Calculated properties

Mg6Co16Si7 (Fm-3m, #225) / DFT-r2SCAN / distance between the nearest cobalt and silicon atoms 2.30 Å / distance between the nearest magnesium and cobalt atoms 2.74 Å
C13H18N4O3 (C2/c, #15) / r2SCAN+rVV10 shifted to the HSE06 gap / n (E ∥ b, λ = 589 nm) 1.61 / refractive index (589 nm, 15° from c) 1.74 / n (λ = 589 nm, E at 19° to a) 1.81
Tl3Ca2TaS6 (C2/m, #12) / r2SCAN+rVV10 / volume 24.3 Å³/atom
Ba2Ca4Bi3F2 (I4/mmm, #139) / r2SCAN+rVV10 / worst-axis ρ0λ 550 ×10⁻¹⁶ Ω m² / spin polarization P of the electric current 59 %